- TiGaAuS₄ in P1̄: r²SCAN+rVV10 calculated least direct gap 0.74 eV